First-principles data

| Compound | Space group | Functional | Result |
|---|---|---|---|
| Ba2Zr2O5 | Imma | r²SCAN | average Ba Bader charge 1.44 e; average Zr Bader charge 2.07 e; average O Bader charge -1.40 e |
| ordered KLi2Sb0.5As0.5 | Pmm2 | r²SCAN | Vzz(Sb) 9.33 ×10²¹ V/m²; ηQ(Sb) 0.88; Sb quadrupolar coupling magnitude 123 MHz; highest Sb NQR frequency 33.1 MHz; Vzz(As) 4.85 ×10²¹ V/m²; ηQ(As) 0.02 |
| MnPd9Sn2 | P4/mmm | r²SCAN | Mn magnetic moment 4.21 μB |
| Cu3SnBr2F6 | C2/m | r²SCAN | calculated Eg 0.00 eV |
| P-3m1 Ti2O(0001) on F-43m BN(110) | - | r2SCAN+rVV10 | shortest distance across the interface 1.95 Å; interfacial dipole -0.698 eV |
| AgNiInF6 | P-31c | r2SCAN+U | cv at 298 K 0.492 J/(g K) |
| GaTeF | Pnnm | r2SCAN+rVV10 | max. phonon frequency 609 1/cm; highest long-wavelength LO phonon frequency ωLO 609 1/cm; phonon band centre 182 1/cm; Debye temperature from the mean phonon frequency 350 K; width of the largest phonon bandgap 323 1/cm; ZPE 33.9 meV atom⁻¹ |
| CaLaMg10 | Pmmm | r²SCAN | bulk modulus 36 GPa |